| crystal | symmetry | functional | remark | result |
|---|---|---|---|---|
| IrNi$_{3}$La$_{4}$ | Pmm2 | LDA | - | magnetic moment 0.00 μB per formula unit |
| Zn$_{4}$Cu$_{3}$Mn | P4/mmm | r2SCAN+SOC | another spin order may be lower | magnetic moment 3.22 μB/formula unit |